formula, space group, theory, remark, result
RhCo, P-6m2, PBEsol, -, magnetic moment 2.53 μB per formula unit
ErZrCo2, Fm-3m, r2SCAN-L, another spin order may be lower, total spin moment per formula unit 4.14 μB
orthorhombic K₄CaEuTe₄, No. 23, PBE, -, net moment 7.0 μB per formula unit
NiNbO3, P1, r2SCAN, another spin order may be lower, net magnetic moment 1.0 μB per formula unit
hexagonal Ti₃Hg₂Cd₃B₄, No. 187, r2SCAN, -, net moment 0.00 μB per formula unit
orthorhombic HfAsSe, No. 71, HSE06, -, net magnetic moment 0.00 μB/formula unit
RbSc5Te8, C2/m, HSE06, -, total magnetic moment 0.00 μB per formula unit
tetragonal AlWO₄, No. 109, r2SCAN, -, magnetic moment 0.00 μB per formula unit